With r2SCAN meta-GGA, we obtain for Na₂CoTe₂F in P-3m1, No. 164 a plasma frequency ω_p of 0.88 eV, an rms electron group velocity at E_F of 1.89 ×10⁵ m/s, a figure of merit ρ_0λ of 129 ×10⁻¹⁶ Ω m², a lowest free-carrier plasma energy of 0.02 eV, a highest plasma frequency ω_p in any direction of 1.08 eV and a product of resistivity and electron mean free path along the most favourable axis of 86.3 ×10⁻¹⁶ Ω m².